Computed values

[r2SCAN] trigonal GeSi (P-3m1): vibrational entropy (50 K) = 3.8 J/(mol K), vibrational entropy (100 K) = 13.6 J/(mol K), vibrational entropy (200 K) = 33.6 J/(mol K), vibrational entropy (298 K) = 49.6 J/(mol K), vibrational entropy (600 K) = 81.6 J/(mol K), vibrational entropy (1000 K) = 106.6 J/(mol K)
[PBEsol+DMFT] tetragonal HfTi4MoSi4 (hafnium titanium molybdenum silicide) (P4/m): electronic heat capacity coefficient γ = 12.50 mJ/(mol K²)
[r2SCAN] MgCd3Se4 (P-43m): lowest optical phonon at the zone centre (negative if imaginary) = 42.14 cm⁻¹, mean linear thermal expansion coefficient at 300 K = 4.731 10⁻⁶/K, mean Grüneisen parameter at 300 K = 0.520, heat capacity at constant pressure at 300 K = 190.72 J/(mol K), entropy at 298.15 K = 321.68 J/(mol K)
[r2SCAN] tetragonal Y-Sc compound Y5Sc3 (P4mm): energy above hull = 81 meV/atom, cohesive energy = 4.00 eV/atom, states at Fermi level = 0.94 per eV per atom, unenhanced Sommerfeld coefficient = 17.68 mJ/(mol K²), density = 3.98 g/cm³
[r2SCAN+rVV10] orthorhombic MnTa2Se5 (manganese tantalum selenide) (Cmcm): energy above hull = 117 meV/atom, cohesive energy = 5.03 eV/atom, states at Fermi level = 0.26 per eV per atom, unenhanced Sommerfeld coefficient = 4.96 mJ/(mol K²), density = 7.28 g/cm³, formation energy with spin-orbit coupling = -0.816 eV/atom
[r2SCAN+rVV10] Y6Ge2SiSe3 (C2/m): energy above hull = 24 meV/atom, cohesive energy = 5.53 eV/atom, states at Fermi level = 0.14 per eV per atom, unenhanced Sommerfeld coefficient = 4.1 mJ/(mol K²), density = 5.28 g/cm³
[PBEsol+DMFT] hexagonal AgNiS2 (silver nickel sulfide) (P63/mmc): electronic heat capacity coefficient γ = 7.256 mJ/(mol K²)
[PBEsol+DMFT] monoclinic Ta-Rh compound TaRh2 (C2/m): electronic heat capacity coefficient γ = 8.238 mJ/(mol K²)
[r2SCAN] tetragonal CaCuSF (P4/nmm): vibrational entropy (50 K) = 11.2 J/(mol K), vibrational entropy (100 K) = 37.2 J/(mol K), vibrational entropy (200 K) = 84.8 J/(mol K), vibrational entropy (298 K) = 119.6 J/(mol K), vibrational entropy (600 K) = 186.0 J/(mol K), vibrational entropy (1000 K) = 236.4 J/(mol K)
[PBEsol+DMFT] tetragonal Nd-Nb-Al compound NdNb2Al4 (I4/mmm): electronic heat capacity coefficient γ = 14.581 mJ/(mol K²)
[r2SCAN] ScBe5 (P6/mmm): vibrational entropy (50 K) = 1.2 J/(mol K), vibrational entropy (100 K) = 8.4 J/(mol K), vibrational entropy (200 K) = 38.4 J/(mol K), vibrational entropy (298 K) = 73.2 J/(mol K), vibrational entropy (600 K) = 157.8 J/(mol K), vibrational entropy (1000 K) = 229.2 J/(mol K)
[PBEsol+DMFT] orthorhombic Ni-Au-Zn compound Ni2AuZn (100) (Pmmn), 8.5 Å thin film (remark: doubtful: the cells may differ in a second way, such as a distortion that only some of them made, so their differences needn't come from the stated change): electronic heat capacity coefficient γ = 20.152 mJ/(mol K²)
[r2SCAN] monoclinic EuCuScS3 (europium copper scandium sulfide) (P21/m): energy above hull = 10 meV/atom, cohesive energy = 5.00 eV/atom, states at Fermi level = 0.29 per eV per atom, unenhanced Sommerfeld coefficient = 4.08 mJ/(mol K²), density = 4.89 g/cm³
[r2SCAN] hexagonal Tb3Mn2C6 (terbium manganese carbide) (P63/m): vibrational entropy (50 K) = 19 J/(mol K), vibrational entropy (100 K) = 65 J/(mol K), vibrational entropy (200 K) = 155 J/(mol K), vibrational entropy (298 K) = 229 J/(mol K), vibrational entropy (600 K) = 387 J/(mol K), vibrational entropy (1000 K) = 518 J/(mol K)
[r2SCAN] RhIr (R-3m): energy above hull = 2 meV/atom, cohesive energy = 6.31 eV/atom, states at Fermi level = 1.06 per eV per atom, unenhanced Sommerfeld coefficient = 5.02 mJ/(mol K²), density = 17.56 g/cm³, formation energy with spin-orbit coupling = -0.035 eV/atom
[r2SCAN] Ta4Ge2C (Pbam): energy above hull = 55 meV/atom, cohesive energy = 7.19 eV/atom, states at Fermi level = 0.37 per eV per atom, unenhanced Sommerfeld coefficient = 6.02 mJ/(mol K²), density = 13.36 g/cm³, formation energy with spin-orbit coupling = -0.463 eV/atom
[r2SCAN] tetragonal Ti-Rh-Ir-Ga compound TiRhIrGa (I-4m2): energy above hull = 0.0 meV/atom, cohesive energy = 5.95 eV/atom, states at Fermi level = 0.25 per eV per atom, unenhanced Sommerfeld coefficient = 2.36 mJ/(mol K²), density = 12.09 g/cm³, formation energy with spin-orbit coupling = -0.912 eV/atom
[r2SCAN] monoclinic Y-Cu compound Y5Cu2 (C2/c): energy above hull = 18 meV/atom, cohesive energy = 4.18 eV/atom, states at Fermi level = 0.85 per eV per atom, unenhanced Sommerfeld coefficient = 14.14 mJ/(mol K²), density = 5.09 g/cm³
[r2SCAN+U+rVV10] monoclinic MnSn2(BO3)2 (C2/m): vibrational entropy (50 K) = 26 J/(mol K), vibrational entropy (100 K) = 70 J/(mol K), vibrational entropy (200 K) = 155 J/(mol K), vibrational entropy (298 K) = 224 J/(mol K), vibrational entropy (600 K) = 375 J/(mol K), vibrational entropy (1000 K) = 503 J/(mol K)
[r2SCAN] CaScMg4 (F-43m): energy above hull = 55 meV/atom, cohesive energy = 2.19 eV/atom, states at Fermi level = 0.72 per eV per atom, unenhanced Sommerfeld coefficient = 10.14 mJ/(mol K²), density = 1.97 g/cm³
[r2SCAN+rVV10] a-Si0.538C0.253N0.209:H (9 at.% H, density 2.643 g/cm³) (remark: a learned potential made the glass): vibrational entropy at 300 K = 1.31 k_B per atom, zero-point energy = 109 meV/atom
[PBEsol+DMFT] tetragonal palladium(II) sulfide (PdS) (P42/mmc), (101) surface, 6.0 Å thin film: electronic heat capacity coefficient γ = 1.734 mJ/(mol K²)
[PBEsol+DMFT] monoclinic W-Ta-Ti-Al compound W3Ta2TiAl2 (Pm): electronic heat capacity coefficient γ = 19.192 mJ/(mol K²)
[r2SCAN] tetragonal Y2Ir5SnSi2 (yttrium iridium tin silicide) (P4/mbm): energy above hull = 66 meV/atom, cohesive energy = 6.53 eV/atom, states at Fermi level = 0.28 per eV per atom, unenhanced Sommerfeld coefficient = 6.6 mJ/(mol K²), density = 13.02 g/cm³, formation energy with spin-orbit coupling = -0.860 eV/atom